Computed values

Crystal  Space group  Case  Theory  Volume [Å3/atom]
chalcopyrite ZnGeSb2  #122  (001) plane strained biaxially by -3%  HSE06  28
Pb3ZrTiRuO9  Amm2  +2.4% biaxial strain in the (100) plane  r2SCAN+rVV10  13